DFT results

TiFe7 (Im-3m) by r2SCAN => E_above_hull 25 meV/atom, cohesive energy of the solid 4.72 eV atom⁻¹, Fermi-level density of states 0.75 per eV per atom, γ_bare 14.08 mJ/(mol K²), crystallographic density Dx 7.58 g cm⁻³
Ti4AlC2As (P-6m2) by r2SCAN => E_above_hull 49 meV/atom, cohesive energy of the solid 5.94 eV atom⁻¹, Fermi-level density of states 0.55 per eV per atom, γ_bare 10.32 mJ/(mol K²), crystallographic density Dx 4.85 g cm⁻³
LaNi3CuAl (P-6m2) by r2SCAN => E_above_hull 42 meV/atom, cohesive energy of the solid 4.58 eV atom⁻¹, Fermi-level density of states 0.45 per eV per atom, γ_bare 6.36 mJ/(mol K²), crystallographic density Dx 7.46 g cm⁻³
Mg2Zn2Ga7 (C2/m) by r2SCAN => E_above_hull 98 meV/atom, cohesive energy of the solid 2.38 eV atom⁻¹, Fermi-level density of states 0.30 per eV per atom, γ_bare 7.8 mJ/(mol K²), crystallographic density Dx 5.46 g cm⁻³
Ca3Al4Si2 (C2/m) by r2SCAN => E_above_hull 41 meV/atom, cohesive energy of the solid 3.70 eV atom⁻¹, Fermi-level density of states 0.31 per eV per atom, γ_bare 6.57 mJ/(mol K²), crystallographic density Dx 2.25 g cm⁻³
Sc6Sb3As2Se (C2/m) by r2SCAN => E_above_hull 27 meV/atom, cohesive energy of the solid 4.74 eV atom⁻¹, Fermi-level density of states 0.23 per eV per atom, γ_bare 6.5 mJ/(mol K²), crystallographic density Dx 5.23 g cm⁻³, energy of formation including the spin-orbit interaction -1.397 eV atom⁻¹
AgSn5Te6 (C2/m) by r2SCAN+rVV10 => E_above_hull 13 meV/atom, cohesive energy of the solid 3.21 eV atom⁻¹, Fermi-level density of states 0.42 per eV per atom, γ_bare 11.8 mJ/(mol K²), crystallographic density Dx 6.74 g cm⁻³, energy of formation including the spin-orbit interaction -0.235 eV atom⁻¹
Sc4Cu3In (R-3m) by r2SCAN => E_above_hull 38 meV/atom, cohesive energy of the solid 4.09 eV atom⁻¹, Fermi-level density of states 0.72 per eV per atom, γ_bare 13.52 mJ/(mol K²), crystallographic density Dx 5.49 g cm⁻³
La6SbP3S2 (C2/m) by r2SCAN+rVV10 => E_above_hull 36 meV/atom, cohesive energy of the solid 5.74 eV atom⁻¹, Fermi-level density of states 0.32 per eV per atom, γ_bare 9.1 mJ/(mol K²), crystallographic density Dx 5.49 g cm⁻³, energy of formation including the spin-orbit interaction -1.999 eV atom⁻¹
Ti2BN (Cmcm) by r2SCAN => E_above_hull 19 meV/atom, cohesive energy of the solid 6.53 eV atom⁻¹, Fermi-level density of states 0.34 per eV per atom, γ_bare 3.24 mJ/(mol K²), crystallographic density Dx 4.96 g cm⁻³
Ba2Cu3 (R-3m) by r2SCAN => E_above_hull 116 meV/atom, cohesive energy of the solid 3.07 eV atom⁻¹, Fermi-level density of states 0.52 per eV per atom, γ_bare 6.15 mJ/(mol K²), crystallographic density Dx 5.38 g cm⁻³
Ti2MnIr2AuGa2 (Pmm2) by r2SCAN => E_above_hull 150 meV/atom, cohesive energy of the solid 5.08 eV atom⁻¹, Fermi-level density of states 0.24 per eV per atom, γ_bare 4.48 mJ/(mol K²), crystallographic density Dx 12.23 g cm⁻³, energy of formation including the spin-orbit interaction -0.586 eV atom⁻¹
ZrCr5P3 (P2_1/m) by r2SCAN => E_above_hull 6 meV/atom, cohesive energy of the solid 4.31 eV atom⁻¹, Fermi-level density of states 0.42 per eV per atom, γ_bare 9.00 mJ/(mol K²), crystallographic density Dx 6.16 g cm⁻³
Ca2Rh5Ga2Sn (P4/mbm) by r2SCAN => E_above_hull 0.0 meV/atom, cohesive energy of the solid 4.70 eV atom⁻¹, Fermi-level density of states 0.31 per eV per atom, γ_bare 7.2 mJ/(mol K²), crystallographic density Dx 8.31 g cm⁻³, energy of formation including the spin-orbit interaction -0.664 eV atom⁻¹
Ca2RuB10 (Pbam) by r2SCAN => E_above_hull 104 meV/atom, cohesive energy of the solid 5.94 eV atom⁻¹, Fermi-level density of states 0.22 per eV per atom, γ_bare 6.6 mJ/(mol K²), crystallographic density Dx 3.51 g cm⁻³
Sc2AuGe2 (P4/mbm) by r2SCAN => E_above_hull 44 meV/atom, cohesive energy of the solid 4.63 eV atom⁻¹, Fermi-level density of states 0.46 per eV per atom, γ_bare 5.45 mJ/(mol K²), crystallographic density Dx 7.77 g cm⁻³, energy of formation including the spin-orbit interaction -0.795 eV atom⁻¹
L21 Pd2ZrSn by r2SCAN => E_above_hull 47 meV/atom, cohesive energy of the solid 5.04 eV atom⁻¹, Fermi-level density of states 0.41 per eV per atom, γ_bare 3.84 mJ/(mol K²), crystallographic density Dx 9.80 g cm⁻³, energy of formation including the spin-orbit interaction -0.746 eV atom⁻¹
Ti8CrGe2 (Immm) by r2SCAN => E_above_hull 100 meV/atom, cohesive energy of the solid 4.70 eV atom⁻¹, Fermi-level density of states 0.57 per eV per atom, γ_bare 14.9 mJ/(mol K²), crystallographic density Dx 5.45 g cm⁻³
LaCoRhGe2 (I-4m2) by r2SCAN => E_above_hull 13 meV/atom, cohesive energy of the solid 5.11 eV atom⁻¹, Fermi-level density of states 0.57 per eV per atom, γ_bare 6.70 mJ/(mol K²), crystallographic density Dx 8.13 g cm⁻³
SrGa (Cmcm) by r2SCAN => E_above_hull 57 meV/atom, cohesive energy of the solid 2.76 eV atom⁻¹, Fermi-level density of states 0.86 per eV per atom, γ_bare 4.08 mJ/(mol K²), crystallographic density Dx 4.16 g cm⁻³
Ca2Pt4Zn3 (Cmce) by r2SCAN => E_above_hull 33 meV/atom, cohesive energy of the solid 4.30 eV atom⁻¹, Fermi-level density of states 0.32 per eV per atom, γ_bare 6.84 mJ/(mol K²), crystallographic density Dx 11.08 g cm⁻³, energy of formation including the spin-orbit interaction -0.785 eV atom⁻¹
YMg5Ni2 (Immm) by r2SCAN => E_above_hull 68 meV/atom, cohesive energy of the solid 2.84 eV atom⁻¹, Fermi-level density of states 0.54 per eV per atom, γ_bare 10.24 mJ/(mol K²), crystallographic density Dx 3.45 g cm⁻³
MgTi5In2 (Amm2) by r2SCAN => E_above_hull 25 meV/atom, cohesive energy of the solid 3.90 eV atom⁻¹, Fermi-level density of states 0.47 per eV per atom, γ_bare 8.96 mJ/(mol K²), crystallographic density Dx 5.40 g cm⁻³
Mn2GaC (R3m) by r2SCAN => E_above_hull 36 meV/atom, cohesive energy of the solid 4.37 eV atom⁻¹, Fermi-level density of states 0.41 per eV per atom, γ_bare 3.88 mJ/(mol K²), crystallographic density Dx 7.03 g cm⁻³; vs experiment: Mn2GaC (P63/mmc): density 6.96 g/cm³ (theoretical density from lattice parameters)
Sc4PdZn2Al (R-3m) by r2SCAN => E_above_hull 8 meV/atom, cohesive energy of the solid 3.90 eV atom⁻¹, Fermi-level density of states 0.54 per eV per atom, γ_bare 10.08 mJ/(mol K²), crystallographic density Dx 4.97 g cm⁻³
ordered PdSn0.25Ge0.75 (Pm) by r2SCAN => E_above_hull 16 meV/atom, cohesive energy of the solid 4.34 eV atom⁻¹, Fermi-level density of states 0.27 per eV per atom, γ_bare 1.28 mJ/(mol K²), crystallographic density Dx 9.30 g cm⁻³, energy of formation including the spin-orbit interaction -0.420 eV atom⁻¹
Ca2Ga3Al5 (P-4m2) by r2SCAN => E_above_hull 44 meV/atom, cohesive energy of the solid 3.38 eV atom⁻¹, Fermi-level density of states 0.26 per eV per atom, γ_bare 6.2 mJ/(mol K²), crystallographic density Dx 3.47 g cm⁻³
LaYRhPd (Amm2) by r2SCAN => E_above_hull 31 meV/atom, cohesive energy of the solid 5.23 eV atom⁻¹, Fermi-level density of states 0.60 per eV per atom, γ_bare 5.68 mJ/(mol K²), crystallographic density Dx 7.88 g cm⁻³
Sc4RuCu3 (P4/mmm) by r2SCAN => E_above_hull 1 meV/atom, cohesive energy of the solid 4.64 eV atom⁻¹, Fermi-level density of states 0.64 per eV per atom, γ_bare 12.08 mJ/(mol K²), crystallographic density Dx 5.82 g cm⁻³
Sr2Zn3InGa4 (P-4m2) by r2SCAN => E_above_hull 22 meV/atom, cohesive energy of the solid 2.59 eV atom⁻¹, Fermi-level density of states 0.29 per eV per atom, γ_bare 6.9 mJ/(mol K²), crystallographic density Dx 6.03 g cm⁻³
Mg2Pd3Si2 (R3m) by r2SCAN => E_above_hull 77 meV/atom, cohesive energy of the solid 4.14 eV atom⁻¹, Fermi-level density of states 0.40 per eV per atom, γ_bare 6.51 mJ/(mol K²), crystallographic density Dx 6.44 g cm⁻³
Sc2Mg2Cu2AuZn (P-4m2) by r2SCAN => E_above_hull 37 meV/atom, cohesive energy of the solid 3.40 eV atom⁻¹, Fermi-level density of states 0.54 per eV per atom, γ_bare 10.24 mJ/(mol K²), crystallographic density Dx 6.46 g cm⁻³, energy of formation including the spin-orbit interaction -0.391 eV atom⁻¹